SrTaAsO6 (P312) | r²SCAN (remark: signs depend on the cell's orientation) | clamped-ion electro-optic coefficient r22 -0.49 pm/V | clamped-ion electro-optic coefficient r41 0.00 pm/V
AlSbSe3 (Cmc21) | r²SCAN and r²SCAN+rVV10 (remark: signs depend on the cell's orientation) | clamped-ion electro-optic coefficient r33 0.27 pm/V | clamped-ion electro-optic coefficient r42 2.17 pm/V | clamped-ion electro-optic coefficient r23 2.59 pm/V | clamped-ion electro-optic coefficient r51 0.96 pm/V | clamped-ion electro-optic coefficient r13 0.78 pm/V
4H-CdBr2 | r²SCAN and r²SCAN+rVV10 (remark: signs depend on the cell's orientation) | clamped-ion electro-optic coefficient r33 0.20 pm/V | clamped-ion electro-optic coefficient r51 0.16 pm/V | clamped-ion electro-optic coefficient r13 0.14 pm/V
WSe2 (P-6m2) | r²SCAN and r²SCAN+rVV10 (remark: signs depend on the cell's orientation) | clamped-ion electro-optic coefficient r22 -0.12 pm/V
BaSrMg2F8 (I-4) | r²SCAN (remark: signs depend on the cell's orientation) | clamped-ion electro-optic coefficient r51 0.02 pm/V | clamped-ion electro-optic coefficient r13 0.02 pm/V | clamped-ion electro-optic coefficient r41 0.01 pm/V | clamped-ion electro-optic coefficient r63 0.01 pm/V
SrB4O7 (Pmn21) | r²SCAN (remark: signs depend on the cell's orientation) | clamped-ion electro-optic coefficient r13 -0.39 pm/V | clamped-ion electro-optic coefficient r51 -0.39 pm/V | clamped-ion electro-optic coefficient r23 -0.27 pm/V | clamped-ion electro-optic coefficient r42 -0.27 pm/V | clamped-ion electro-optic coefficient r33 0.69 pm/V
MoTeS (R3m) | r²SCAN and r²SCAN+rVV10 (remark: signs depend on the cell's orientation) | clamped-ion electro-optic coefficient r33 -6.28 pm/V | clamped-ion electro-optic coefficient r13 0.04 pm/V | clamped-ion electro-optic coefficient r51 0.10 pm/V | clamped-ion electro-optic coefficient r22 -0.08 pm/V